Simulation summary

formula	method	remark	result
Fm-3m LiF(100) on P213 ZrOS(100), fit 2	r2SCAN+rVV10	-	work of separation 1.09 J/m²; shortest distance across 1.93 Å; interface dipole -0.940 eV
Hf(0001) deposited on NaF(110) (rock salt type)	r2SCAN+rVV10	this method failed a lab check: a work of adhesion's change between two substrates	work of separation 0.92 J/m²; work of adhesion (at most twice the metal's surface energy) 0.92 J/m²; contact angle 125 degrees
Pmmn Ag3Sn(100) on R-3 CaSnF6(01-12)	r2SCAN+rVV10	this method failed a lab check: work of separation	work of separation 0.353 J/m²
Sb(0001) [R-3m]/Nb(110) [Im-3m], coincidence cell 2	r2SCAN+rVV10	-	work of separation 2.26 J/m²; shortest distance across 2.74 Å; contact potential -0.213 eV
CoGa(110) [Pm-3m]/CdSe(11-20) [P6_3mc]	r2SCAN+rVV10	this method failed a lab check: work of separation	work of separation 1.09 J/m²
Fm-3m ScSe(100) on F-43m AlP(100)	r2SCAN+rVV10	this method failed a lab check: work of separation	work of separation 1.41 J/m²
I41/amd Sn(110) on Pmn21 Cu2MgSiS4(010)	r2SCAN+rVV10	this method failed a lab check: work of separation	work of separation 0.460 J/m²
YIr2(111) [Fd-3m]/W2C(010) [Pbcn]	r2SCAN+rVV10	-	work of separation 4.42 J/m²; shortest distance across 2.13 Å
LaPt2(110) [Fd-3m]/K2Se(110) [Fm-3m], coincidence cell 2	r2SCAN+rVV10	this method failed a lab check: work of separation	work of separation 1.02 J/m²
Bi(01-12) [R-3m]/Cu3PSe4(110) [Pmn2_1]	r2SCAN+rVV10	this method failed a lab check: work of separation	work of separation 0.33 J/m²
CaB2O4(001) [Pbcn]/NdPdBi(110) [F-43m]	r2SCAN+rVV10	-	work of separation 0.65 J/m²; shortest distance across 2.41 Å; interface dipole -0.72 eV
Fm-3m Mg2Si(111) on P-3m1 La2O3(0001)	r2SCAN+rVV10	-	work of separation 0.96 J/m²; shortest distance across 2.01 Å; interface dipole 0.56 eV